First-principles data

PBEsol predicts that CaFe2SiP [I4mm] has a unit cell volume (Z = 2) of 142.1 Å³.
r2SCAN predicts that AgNi2VSe4 [P-42m] has a cell volume V of 184.2 Å³ and a number of formula units Z of 1.
r2SCAN gives HgSc2HfS6 [I41/amd] a cell volume of 1851 Å³ and a number of formula units Z of 8.
LDA gives AlPSiS [P3m1] a cell volume V (Z = 1) of 82.01 Å³ and a volume per atom of 20.50 Å³.
r²SCAN+rVV10 predicts that C7H10AgN3O3 [P-1] has a unit cell volume of 425.8 Å³ and a number of atoms in the cell of 48.
MACE-MPA-0+D3(BJ) (machine-learned potential) predicts that orpiment (As2S3) (remark: doubtful: it relaxed to a cell whose proportions differ from the given one's by over 8%) has a unit cell volume of 450.0 Å³ and a number of formula units Z of 4.
PBE gives B4 MgO a unit cell volume (4 atoms) of 48.56 Å³.
SevenNet-l3i5+D3(BJ) (machine-learned potential) gives Bi2SSeTe [R3m] a conventional cell volume (hexagonal axes) of 431.5 Å³, a number of formula units Z of 3 and a volume per atom of 28.77 Å³.
SG4 gives VIrRh2 [P4/mmm] a unit cell volume (Z = 1) of 53.52 Å³.
r2SCAN gives CdSnS2 [R-3m] a cell volume V (hexagonal axes) of 269.8 Å³ and a number of atoms in the cell of 12.
HSE06 predicts that CuNi2Sn [P4/mmm] has a volume of the conventional unit cell (Z = 1) of 52.11 Å³.
r2SCAN predicts that NiAu7 [Fm-3m] has a cell volume of 534.9 Å³ and a number of atoms in the cell of 32.